Computed values

Crystal  Symmetry  Functional  Volume of the unit cell (20 atoms) [Å³]
Cd2HgMg2SSe4  Pm, no. 6  DFT-PBEsol  535.8